First-principles data

LiAu3ZrTe4 [P-43m]
functional: r2SCAN+rVV10
electron effective mass m*: 0.21 mₑ

LiBrF₆ [R-3m]
functional: PBEsol
electron effective mass m*: 2.62 mₑ